Simulation summary

formula, symmetry, functional, result
tetragonal LiNa3O2, P-4m2, BLYP, unit cell volume 79.85 Å³; number of formula units Z 1
CaNiZn, Imma, r2SCAN, unit cell volume (12 atoms) 205.3 Å³; volume per atom 17.11 Å³
monoclinic ZnCuGeSi2As5, Cm, HSE06, volume of the unit cell 430.4 Å³; number of atoms in the cell 20
CoGa2Al6, P-62m, MACE-MPA-0 (machine-learned potential), unit cell volume 141.7 Å³; number of formula units Z 1
orthorhombic BiK2F5, Pnma, r2SCAN+rVV10, unit cell volume 537.6 Å³; number of formula units Z 4; volume per atom 16.80 Å³
CaZnOS, P63mc, PBEsol, volume of the conventional unit cell (Z = 2) 135.3 Å³; volume per atom 16.91 Å³
KPbTa2O6, Fm-3m, r2SCAN, unit cell volume 521.8 Å³; number of formula units Z 4
monoclinic GaAgSO5, C2/c, r2SCAN-L, unit-cell volume 376.3 Å³; number of atoms in the cell 32; volume per atom 11.76 Å³